Calculated properties

With r2SCAN+U, we obtain for VO in Cmcm a volume of the conventional unit cell (Z = 4) of 79.92 Å³ and a volume per atom of 9.990 Å³.
With r²SCAN, we obtain for LiZn2VMoO8 in No. 146 a conventional cell volume (hexagonal axes) of 1736 Å³ and a number of atoms in the cell of 117.
With PET-MAD-S 1.6 (machine-learned potential), we obtain for GaInN2 in No. 156 a unit cell volume of 53.77 Å³ and a number of formula units Z of 1.
With r²SCAN, we obtain for Ca2Pt2Si in No. 43 a unit-cell volume of 837.6 Å³ and a number of atoms in the cell of 40.